Computed values

| crystal | space group | system | experiment | functional | remark | result |
|---|---|---|---|---|---|---|
| Y₈Sn₃SbTe₄ | R3̄m, No. 166 | - | - | r²SCAN+rVV10 | - | mean Bader charge (Y) 1.70 e; mean Bader charge (Sn) -1.99 e; mean Bader charge (Sb) -1.82 e; mean Bader charge (Te) -1.45 e |
| LaFeO₃ perovskite | Pnma, No. 62 | - | density = 6.705 g/cm³ (orthorhombic perovskite, Pbnm, powder, XRD Rietveld refinement) | HSE | - | computed least direct gap 3.64 eV; density 6.65 g/cm³; energy above competing phases -57 meV/atom |
| film of ZnSnP₂ (110) (I4̄2d) on CdTe (110) (F4̄3m) | - | - | - | r²SCAN+rVV10 | - | work of separation 0.58 J/m²; shortest distance across 2.46 Å; interface dipole 0.57 eV |
| WO₂Cl₂ | Pmc2₁, No. 26 | conduction-band electrons | - | r²SCAN+SOC | - | Seebeck coefficient at 300 K (doping 1e+18 per cm³) -532 μV/K; Seebeck coefficient at 300 K (doping 1e+19 per cm³) -334 μV/K; Seebeck coefficient at 300 K (doping 1e+20 per cm³) -141 μV/K; Seebeck coefficient at 300 K (doping 1e+21 per cm³) -19 μV/K |
| Sr₂FeSbO₆ | I4/m, No. 87 | - | - | GW (G₀W₀@r²SCAN) | - | computed band gap 3.07 eV |
| CdGaPS | R3m, No. 160 | - | - | r²SCAN with HSE06 band edges | - | p type limit above valence band 0.44 eV; n type limit below conduction band -0.13 eV |
| MgMnF₆ | Fm3̄m, No. 225 | 90° spiral magnetic order | - | LDA | - | largest spin moment on one atom 2.564 μB; energy relative to the parallel start -4.853 meV per Mn atom |
| LaIrGe3 | I4mm | - | - | r²SCAN+SOC | The undoped crystal's own electrons and holes change the coefficient by 10 μV/K or more up to 10²¹ per cm³ at 300 K, up to 10²¹ at 600 K and up to 10²¹ at 900 K, and the second set's often at heavier doping and lower temperature too. Those values hang on the overlap, and on giving electrons and holes the same relaxation time. HSE06 gives these bands no gap | undoped conductivity over relaxation time (a, 300 K) 240 ×10¹⁸ per Ω m s; undoped conductivity over relaxation time (a, 600 K) 240 ×10¹⁸ per Ω m s; undoped conductivity over relaxation time (a, 900 K) 250 ×10¹⁸ per Ω m s; undoped conductivity over relaxation time (c, 300 K) 330 ×10¹⁸ per Ω m s; undoped conductivity over relaxation time (c, 600 K) 330 ×10¹⁸ per Ω m s; undoped conductivity over relaxation time (c, 900 K) 330 ×10¹⁸ per Ω m s |